| Formula | Space group | Functional | Result |
|---|---|---|---|
| GaFeMn2O6 | P1 | r²SCAN+U | calculated dE_g^dir/d ln V 2.81 eV; normalized volume derivative of the magnetic moment, (V/M)(dM/dV) 0.26; bulk modulus 185 GPa |
| CuP10 | P-1 | r²SCAN+rVV10 | calculated dE_g^dir/d ln V 1.88 eV; bulk modulus 20.2 GPa |